First-principles data

At the r2SCAN level, SrGaTaSe5 [C2/c] shows an average Se-site bond length (2 nearest neighbors) of 2.506 Å.